## tetragonal AuPZr2O6 (P4/mmm, tetragonal)
DFT-PBEsol results
cell volume V: 130.0 Å³
number of formula units Z: 1

## rhombohedral Sn4Sr3S5 (R-3m, rhombohedral)
r2SCAN+rVV10 results
unit-cell volume (hexagonal axes): 1111 Å³
number of formula units Z: 3
volume per atom: 30.85 Å³

## Li5Mg3MoO8F (P1)
DFT-r2SCAN results
volume of the unit cell (Z = 1): 160.6 Å³

## GeSn3 (R3m)
GFN1-xTB (tight binding) results
unit-cell volume (hexagonal axes): 374.2 Å³
number of atoms in the cell: 12

## orthorhombic Sr4Zr3C10N20 (P2221, orthorhombic)
DFT-r2SCAN results
cell volume V (74 atoms): 1213 Å³
volume per atom: 16.39 Å³

## orthorhombic AlIn5As4Sb2 (Pmm2, orthorhombic)
PET-OMat-S (machine-learned potential) results
unit cell volume: 368.9 Å³
number of formula units Z: 1

## orthorhombic aluminum oxide bromide (Pca21, orthorhombic)
r2SCAN+rVV10 results
unit cell volume (Z = 4): 238.7 Å³

## monoclinic BiCaBS4 (C2/m, monoclinic)
rev-vdW-DF2 results
volume of the unit cell: 647.5 Å³
number of atoms in the cell: 28

## orthorhombic Zn2PdCa (Pnma, orthorhombic)
DFT-r2SCAN results
volume of the unit cell: 304.2 Å³
number of atoms in the cell: 16
volume per atom: 19.01 Å³

## monoclinic GaSc4Te3 (P2/c, monoclinic)
r2SCAN+rVV10 results
unit-cell volume: 389.8 Å³
number of formula units Z: 2

## TiNb2 (P63/mmc)
vdW-DF-cx results
unit-cell volume: 104.6 Å³
number of formula units Z: 2
volume per atom: 17.44 Å³

## FeTi2O5 (Cmcm)
DFT-HSE06 results
unit-cell volume (32 atoms): 366.7 Å³

## trigonal BeBa2H6 (P-3m1, trigonal)
DFT-r2SCAN results
unit-cell volume (9 atoms): 111.2 Å³
volume per atom: 12.36 Å³

## Mg2NbB6 (P6/mmm)
DFT-r2SCAN results
volume of the conventional unit cell: 83.70 Å³
number of formula units Z: 1

## Li2Si2O5 (Ccc2)
r2SCAN+rVV10 results
unit cell volume: 401.8 Å³
number of formula units Z: 4
volume per atom: 11.16 Å³

## RbPbSb (Imm2)
HSEsol results
volume of the unit cell: 434.9 Å³
number of atoms in the cell: 12

## monoclinic BiLiP2O7 (P21, monoclinic)
DFT-r2SCAN results
unit-cell volume: 292.2 Å³
number of formula units Z: 2

## tetragonal MgLaCa (P4/nmm, tetragonal)
r2SCAN+rVV10 results
conventional cell volume (Z = 2): 203.3 Å³

## β-brass (ZnCu) (Pm-3m, cubic)
DFT-PBE results
unit-cell volume: 25.94 Å³
number of formula units Z: 1
volume per atom: 12.97 Å³

## trigonal Zn2MgO3 (P-3m1, trigonal)
MACE-MPA-0 (machine-learned potential) results
cell volume: 60.02 Å³
number of formula units Z: 1
volume per atom: 10.00 Å³

## Mg2HgZnTe4 (Cm)
PET-OMat-S (machine-learned potential) results
conventional cell volume (16 atoms): 541.1 Å³

## monoclinic Mo2Tb2C3 (C2/m, monoclinic)
DFT-r2SCAN results
unit-cell volume: 209.0 Å³
number of atoms in the cell: 14

## rhombohedral SnHgCO (R3m, rhombohedral)
MACE-MPA-0 (machine-learned potential) results
unit cell volume (hexagonal axes): 205.6 Å³
number of atoms in the cell: 12

## Al (Fm-3m)
DFT-r2SCAN results
unit cell volume: 63.75 Å³
number of atoms in the cell: 4
volume per atom: 15.94 Å³

## triclinic Ta14Cu3S24 (P1, triclinic)
DFT-r2SCAN results
cell volume V (Z = 1): 736.4 Å³

## cubic Ta3HfC4 (Pm-3m, cubic)
RPBE results
conventional cell volume (Z = 1): 93.27 Å³
volume per atom: 11.66 Å³

## monoclinic MoNbGe4 (C2/m, monoclinic)
DFT-PBEsol results
cell volume: 184.6 Å³
number of formula units Z: 2

## monoclinic Mo4Ti3 (C2/m, monoclinic)
DFT-r2SCAN results
volume of the conventional unit cell: 222.3 Å³
number of atoms in the cell: 14

## tetragonal PbRaLi2Se4 (I-42m, tetragonal)
DFT-PBEsol results
cell volume V: 445.2 Å³
number of formula units Z: 2

## tetragonal cobalt diantimonide (I4/mcm, tetragonal)
DFT-HSE06 results
cell volume (12 atoms): 223.8 Å³

## orthorhombic CdPb2SSe2 (Imm2, orthorhombic)
vdW-DF results
volume of the unit cell: 341.7 Å³
number of formula units Z: 2
volume per atom: 28.47 Å³

## trigonal ordered ReS0.5Se1.5 (P-3m1, trigonal)
vdW-DF-cx results
conventional cell volume (12 atoms): 228.4 Å³